crystal & space group & case & method & result \\
\hline
Cu$_{2}$CdGeTe$_{2}$S$_{2}$ & C2 & nickel atom occupying a copper lattice site & HSE06 & transition level ε(+1/0) measured from the VBM 0.32 eV; transition level ε(+1/0) measured down from the CBM 0.73 eV \\
InGaZnO$_{4}$ (indium gallium zinc oxide) & P2/m & complex of a tungsten atom occupying an indium lattice site and a gallium antisite on the zinc site, ordered alloy phase & PBE0 & transition level ε(+3/+2) measured from the VBM 2.71 eV \\